Calculated properties

* Na2RuO4 (P21/c): r²SCAN shifted to the HSE06 gap RI at 589 nm (18° from the c axis) 2.20, n (λ = 589 nm, E at 47° to a) 2.21, refractive index at 589 nm for light polarized along b 2.52
* CdAlBiTe (R3m): r²SCAN+rVV10 shifted to the HSE06 gap ordinary index n_o at 589 nm (E ⊥ c) 3.67, index of refraction for c-polarized light (589 nm) 4.05
* La6CrGe2S14 (P1): r²SCAN shifted to the HSE06 gap n (λ = 589 nm, E at 33° to a) 2.58, RI at 589 nm (27° from the c axis) 2.62, RI at 589 nm (vibration direction 57° from b) 2.70
* C6H9ClN2O2 (C2/c): r²SCAN+rVV10 shifted to the HSE06 gap index of refraction for c-polarized light (589 nm) 1.59, refractive index at 589 nm normal to the bc plane 1.77, refractive index at 589 nm for light polarized along b 1.81
* monoclinic ErO(OH): r²SCAN shifted to the HSE06 gap n(589 nm, E ⊥ ab) 1.82, refractive index at 589 nm for light polarized along b 1.87, refractive index n along [100] at λ = 589 nm 1.87
* wurtz-kesterite Li2ZnSnSe4: r²SCAN shifted to the HSE06 gap n(589 nm, E ⊥ ab) 2.50, refractive index n along [100] at λ = 589 nm 2.53, refractive index at 589 nm for light polarized along b 2.54
* Na3Au(S2O3)2·2H2O (P21/c): r²SCAN shifted to the HSE06 gap n(589 nm) nearly ⊥ bc 1.74, refractive index at 589 nm for light polarized along b 1.81, RI at 589 nm (7° from the c axis) 1.86
* Rb3Li2RhF9 (P-3m1): r²SCAN shifted to the HSE06 gap ordinary index n_o at 589 nm (E ⊥ c) 1.60, index of refraction for c-polarized light (589 nm) 1.57
* LiSnSbS4 (Imma): r²SCAN shifted to the HSE06 gap refractive index n along [100] at λ = 589 nm 2.51, refractive index at 589 nm for light polarized along b 2.74, index of refraction for c-polarized light (589 nm) 2.79
* NaTlF4 (P3121): r²SCAN shifted to the HSE06 gap ordinary index n_o at 589 nm (E ⊥ c) 1.63, index of refraction for c-polarized light (589 nm) 1.60
* CsAl3(Se2O5)3(SeO3)2 (P-62c): r²SCAN shifted to the HSE06 gap ordinary index n_o at 589 nm (E ⊥ c) 1.82, index of refraction for c-polarized light (589 nm) 1.85
* Ho(IO3)3 (P21/c): r²SCAN shifted to the HSE06 gap refractive index at 589 nm for light polarized along b 2.00, RI at 589 nm (8° from the c axis) 2.04, n(589 nm) nearly ⊥ bc 2.11
* La2O2(SO4) (C2/c): r²SCAN shifted to the HSE06 gap refractive index at 589 nm normal to the bc plane 1.84, index of refraction for c-polarized light (589 nm) 1.87, refractive index at 589 nm for light polarized along b 1.87
* Rb3Ce2ScS6 (C2/m): r²SCAN+rVV10 shifted to the HSE06 gap n(589 nm, E ⊥ ab) 2.01, refractive index n along [100] at λ = 589 nm 2.13, refractive index at 589 nm for light polarized along b 2.13
* Na5CeSe4 (Immm): r²SCAN+rVV10 shifted to the HSE06 gap refractive index n along [100] at λ = 589 nm 2.02, refractive index at 589 nm for light polarized along b 1.97, index of refraction for c-polarized light (589 nm) 1.99
* CsWOBr4 (C2): r²SCAN+U+rVV10 shifted to the HSE06 gap refractive index at 589 nm for light polarized along b 2.18, RI at 589 nm (43° from the c axis) 2.33, n (λ = 589 nm, E at 22° to a) 2.39